According to DFT (PBEsol), Cu8BaAs4 (I4/m) has a Drude plasma energy of 3.4 eV, a root-mean-square Fermi velocity of 0.46 ×10⁶ m/s, a logarithmic average phonon frequency ω_log of 12 meV, a root-mean-square phonon energy ħω_2 weighted by electron–phonon coupling of 15 meV, a product λ⟨ω²⟩ of electron-phonon coupling strength and mean-square phonon energy of 74 meV² and a phonon energy at 50% of the integrated e-ph coupling strength λ of 12 meV.

According to r2SCAN+rVV10, amorphous 89Ta2O5·11La2O3 (remark: a learned potential made the glass; this method failed its lab check; its conductivities tend to be low) has a thermal conductivity at 300 K from Allen-Feldman theory of 0.636 W/(m·K) and a Dth at 300 K of 0.297 mm²/s.